First-principles data

r2SCAN meta-GGA run on HfMoCr [Imma] finished: volume scaling exponent of the magnetic moment = 4.44, inverse volume compressibility = 150 GPa